DFT results

r²SCAN predicts that BrCl₄Cs₂IPt (space group I4mm) has a conventional cell volume (Z = 2) of 597.9 Å³.

HSE predicts that Hf$_{5}$Hg (space group P4/mmm, #123) has a conventional cell volume of 133.9 Å³ and a number of atoms in the cell of 6.

GGA-PBEsol predicts that CdZnSe$_{2}$ (space group P$\bar{4}$m2, #115) has a conventional cell volume of 100.7 Å³ and a number of formula units Z of 1.

HSE gives Hf3TiGe2 (space group Fmm2) a conventional cell volume of 445.3 Å³ and a number of formula units Z of 4.

PET-OMAD-S (machine-learned potential) gives Ag2CuSn (space group Pmn21) a conventional cell volume (Z = 2) of 133.7 Å³.

r²SCAN gives Cd2In4Bi (space group P-1) a conventional cell volume of 189.0 Å³ and a number of atoms in the cell of 7.

r²SCAN+rVV10 gives Cs$_{3}$As$_{2}$Cl$_{9}$ (space group P$\bar{3}$m1, #164) a conventional cell volume of 412.7 Å³ and a number of atoms in the cell of 14.

HSE gives ZrTiTa$_{2}$Nb$_{4}$Ge$_{4}$ (space group I4mm, #107) a conventional cell volume of 414.1 Å³ and a number of formula units Z of 2.

r²SCAN+rVV10 gives BaNi$_{2}$Si$_{2}$N (space group I4/mmm, #139) a conventional cell volume (12 atoms) of 184.5 Å³.

rVV10 predicts that Hf2ZrTaS8 (space group C2/m) has a conventional cell volume (Z = 2) of 527.9 Å³ and a volume per atom of 22.00 Å³.

r²SCAN predicts that ZrPtGa (space group F$\bar{4}$3m, #216) has a conventional cell volume of 239.3 Å³ and a number of atoms in the cell of 12.

r²SCAN+rVV10 gives (H3O)BPO4(OH)·3H2O (space group P1) a conventional cell volume of 158.1 Å³, a number of atoms in the cell of 21 and a volume per atom of 7.530 Å³.

GGA-PBEsol gives MgZnO2 (space group R3m) a conventional cell volume (hexagonal axes) of 285.0 Å³ and a number of formula units Z of 6.

optB86b-vdW gives RbReO4 (space group I41/a) a conventional cell volume (24 atoms) of 447.8 Å³.

GGA-PBEsol predicts that C15 yttrium dialuminide has a conventional cell volume (Z = 8) of 482.2 Å³.

GGA-PBEsol predicts that RuCoPtSi$_{6}$ (space group I4mm, #107) has a conventional cell volume (Z = 2) of 258.1 Å³.

PET-OMat-S (machine-learned potential) gives spinel tin nitride a conventional cell volume of 763.2 Å³ and a number of formula units Z of 8.

HSE gives AgMg$_{2}$AlSe$_{4}$ (space group I$\bar{4}$2m, #121) a conventional cell volume (Z = 2) of 409.8 Å³.

LDA gives γ-Si3N4 (space group Fd-3m) a conventional cell volume of 457.6 Å³ and a number of atoms in the cell of 56.

MACE-MPA-0 (machine-learned potential) gives ordered In$_{0.5}$Al$_{1.5}$O$_{3}$ (space group Cm, #8) a conventional cell volume of 217.6 Å³, a number of atoms in the cell of 20 and a volume per atom of 10.88 Å³.

WC predicts that ZrNbCN (space group P4/mmm) has a conventional cell volume (Z = 1) of 45.98 Å³.

r²SCAN+rVV10 gives Y$_{5}$Sb$_{4}$S (space group I4/m, #87) a conventional cell volume of 557.2 Å³ and a number of atoms in the cell of 20.

SevenNet-0 (machine-learned potential) predicts that ErPdCu$_{4}$ (space group F$\bar{4}$3m, #216) has a conventional cell volume (24 atoms) of 347.6 Å³ and a volume per atom of 14.48 Å³.

MACE-MPA-0 (machine-learned potential) gives Ta$_{6}$O (space group C2/m, #12) a conventional cell volume (14 atoms) of 233.5 Å³.

LDA predicts that SnGe4 (space group R3m) has a conventional cell volume (hexagonal axes) of 720.7 Å³ and a number of formula units Z of 6.

GGA-PBEsol predicts that Sc4PdAg3 (space group P4/mmm) has a conventional cell volume (8 atoms) of 150.9 Å³.

r²SCAN+rVV10 gives Sr$_{4}$C$_{2}$Cl$_{5}$ (space group Immm, #71) a conventional cell volume (Z = 2) of 566.7 Å³ and a volume per atom of 25.76 Å³.

rVV10 predicts that ordered P$_{2}$Se$_{0.5}$S$_{0.5}$ (space group P$\bar{1}$, #2) has a conventional cell volume of 281.2 Å³ and a number of atoms in the cell of 12.

HSE predicts that CsYCdCl6 (space group P312) has a conventional cell volume of 321.8 Å³, a number of atoms in the cell of 9 and a volume per atom of 35.76 Å³.

rev-vdW-DF2 gives GeSn6C7 (space group R3m) a conventional cell volume (hexagonal axes, Z = 3) of 666.6 Å³.

r²SCAN+rVV10 gives LaYO$_{2}$(O$_{2}$) (space group P2$_{1}$/m, #11) a conventional cell volume of 168.2 Å³, a number of atoms in the cell of 12 and a volume per atom of 14.02 Å³.

GGA-PBEsol predicts that GeMoS$_{4}$ (space group Imma, #74) has a conventional cell volume of 465.2 Å³ and a number of formula units Z of 4.